Simulation summary

When Al3In2N5 (R3m, rhombohedral) ((0001) plane strained biaxially by -1%) is calculated with PBEsol, the calculated smallest direct gap is 0.914 eV. When SnTe3Zr (Pnma, orthorhombic) is calculated with r²SCAN+rVV10, the elastic constant (C44) is 11.2 GPa, the elastic constant (C55) is 12.7 GPa and the elastic constant (C66) is 24.2 GPa. When LaPd2Zn4 (P42/mnm) is calculated with r2SCAN, the colour CIELAB (L*) is 80, the colour CIELAB (a*) is 1, the colour CIELAB (b*) is 3 and the colour CIELAB (C*) is 3. We ran LDA on Hg3ZnSeTe3 (Pmm2) (+2.4% biaxial strain in the (001) plane) and found that its calculated band gap is 0.00 eV. When NaCm(SeO4)2 (P-1, triclinic) is calculated with r2SCAN, the electron mass (at 21° from [110]) is 0.50 m_e, the electron mass (at 7° from c) is 0.57 m_e and the electron mass (at 15° from [1−10]) is 0.60 m_e. When Se_Br in BeBr3Cs (R3m, rhombohedral) (1 in every 27 substituted) is calculated with HSE06 (remark: doubtful: it relaxed to a cell whose proportions differ from the given one's by over 8%), the calculated widest gap near the Fermi level is 2.865 eV, the calculated gap between filled and empty levels is 1.780 eV, the net spin moment of the cell is 1 μB and the largest spin moment on one atom is 0.407 μB. We ran PBEsol on La2Sc3P4As (Imm2) (+1.6% biaxial strain in the (010) plane) (remark: without LO-TO splitting) and found that its highest zone-center phonon frequency is 323 cm-1. When Cs2PuS3 (P2_1/m, monoclinic) is calculated with HSE06, the calculated least direct gap is 1.62 eV. When K2Cr(CO3)(PO4) (P21/m) is calculated with r²SCAN+U shifted to the HSE06 gap, the refractive index at 589 nm (along b) is 1.58, the refractive index at 589 nm (nearly perpendicular to the bc plane) is 1.61 and the refractive index at 589 nm (at 5° from c) is 1.68. We ran r²SCAN+rVV10 on the tetragonal ZrH2(112)/brownmillerite-type Ca2Al2O5(110) interface and found that its shortest distance across is 2.08 Å and its interface dipole is 2.04 eV. When MgCuGa2 (R3m) is calculated with r2SCAN, the interband ε2 (3 eV) is 15 and the interband ε2 (5 eV) is 4.4. We ran PBEsol on CCuS2W2 (P3m1, trigonal) (cell parameters taken from Nb2CuCS2) and found that its resistivity times mean free path, ρλ (along c) is 98.20 10⁻¹⁶ Ω m². We ran r2SCAN on Al2CNY6 (Fm-3m, cubic) and found that its absorption of a small sphere in water (400 to 700 nm) is 13 μm²/μm³ and its absorption of a small sphere in water (700 to 1350 nm) is 3.1 μm²/μm³. When Bi3AsTe6 (R3m) is calculated with r²SCAN+rVV10 shifted to the HSE06 gap, the refractive index at 589 nm (across c) is 6.41 and the refractive index at 589 nm (along c) is 7.80. When Ga3Ti5 (I4/mcm, tetragonal) is calculated with r2SCAN, the mean Bader charge (Ti) is 0.98 e and the mean Bader charge (Ga) is -1.64 e. When SrPd2Ge2 (I4/mmm) is calculated with r2SCAN, the reflectance (450 nm) is 34 %, the reflectance (550 nm) is 49 %, the reflectance (633 nm) is 55 % and the reflectance (650 nm) is 53 %. We ran r2SCAN on SSe4Zn5 (R3m, rhombohedral) and found that its lattice thermal conductivity along a at 300 K by the Boltzmann equation in r2SCAN is 15.77 W/(m K), its lattice thermal conductivity along b at 300 K by the Boltzmann equation in r2SCAN is 15.77 W/(m K), its lattice thermal conductivity along c at 300 K by the Boltzmann equation in r2SCAN is 13.35 W/(m K), its free path beyond which half of the heat is carried at 300 K by the Boltzmann equation in r2SCAN is 220.0 nm, its mean lattice thermal conductivity with one isotope of each element at 300 K by the Boltzmann equation in r2SCAN is 15.59 W/(m K) and its share of the heat-carrying phonons' scattering that is by four-phonon collisions at 300 K by the Boltzmann equation in r2SCAN is 13.0 %. When C7H12Cl3NO4S (P-1, triclinic) is calculated with HSE06, the calculated least direct gap is 3.96 eV and the calculated band gap with spin-orbit coupling is 3.94 eV. When P_C in diamond (C) (under the most favorable growth conditions for the defect) is calculated with r²SCAN with HSE06 band edges (remark: further charges may be stable), the formation energy with Fermi level in mid gap is 4.88 eV. We ran r2SCAN on the (11-22) BBaFO3Zn surface (P-6, hexagonal) (top layer O, then BaZnBF, from the bulk band edges) and found that its surface ionization energy is 6.13 eV. We ran PBEsol on Y2LuAlO6 (R-3) and found that its lowest optical phonon at the zone centre (negative if imaginary) is 136.6 cm⁻¹, its mean electronic relative permittivity is 4.326, its long-wavelength refractive index (mean over directions) is 2.080 and its birefringence (extraordinary less ordinary index) is -0.148. When CoFe4Rh3 (P4/mmm, tetragonal) is calculated with r²SCAN + SOC, the spin magnetisation is 2.03 T. We ran r2SCAN on Ca4Sn3Tl (P4/mmm, tetragonal) and found that its shear modulus is 12 GPa and its Young's modulus is 33 GPa. We ran r2SCAN on In_Al in AlMg4Pt5 (P4/mmm, tetragonal) (1 in every 4 substituted) and found that its substitution energy is 1.82 eV.